hcp lanthanum (P6<sub>3</sub>/mmc) by r²SCAN -> G-modulus 13.2 GPa, E 32.9 GPa, ν 0.25, ρ 5.90 g/cc, modulus of hydrostatic compression 21.7 GPa, universal elastic anisotropy index 0.52; vs observed: La (A3 (hexagonal), P63/mmc): Poisson's ratio 0.288; La (dhcp, P63/mmc): shear modulus 14.9 GPa, bulk modulus 24.3 GPa; La (hexagonal, P63/mmc): density 6.15 g/cm³; La (α, P63/mmc): Young's modulus 39.2 GPa